DFT results

Crystal & Space group & Theory & Result \\
\hline
gallium arsenate & No. 20 & DFT (r2SCAN) & rigidity modulus 21 GPa; Young modulus 46 GPa \\
Nb$_2$PdSe$_2$S$_4$ & No. 12 & r2SCAN+rVV10 & rigidity modulus 24.4 GPa; Young modulus 61.8 GPa; Poisson's coefficient ν 0.26; ρ 5.25 g/cm^3; bulk modulus −V(∂P/∂V) 33.9 GPa; A$_U$ 3.4 \\
SrMg$_2$P$_2$ & No. 164 & r2SCAN+rVV10 & rigidity modulus 46 GPa; Young modulus 109 GPa \\
antiperovskite Sr$_3$SbN & No. 221 & DFT (r2SCAN) & rigidity modulus 42 GPa; Young modulus 98 GPa \\
Ce$_2$NCl$_2$F & No. 72 & r2SCAN+U & rigidity modulus 31.1 GPa; Young modulus 80.9 GPa; Poisson's coefficient ν 0.30; ρ 5.36 g/cm^3; bulk modulus −V(∂P/∂V) 67.0 GPa; A$_U$ 0.45 \\
NaMgScCl6 & P-31c & r2SCAN+rVV10 & rigidity modulus 14.2 GPa; Young modulus 36.4 GPa; Poisson's coefficient ν 0.28; ρ 2.38 g/cm^3; bulk modulus −V(∂P/∂V) 26.6 GPa; A$_U$ 0.54 \\
V$_4$SiS$_8$ & No. 216 & DFT (r2SCAN) & rigidity modulus 48 GPa; Young modulus 116 GPa \\
ScHfGaGe$_3$ & No. 38 & DFT (r2SCAN) & rigidity modulus 71.2 GPa; Young modulus 173 GPa; Poisson's coefficient ν 0.21; ρ 7.89 g/cm^3; bulk modulus −V(∂P/∂V) 98.3 GPa; A$_U$ 0.40 \\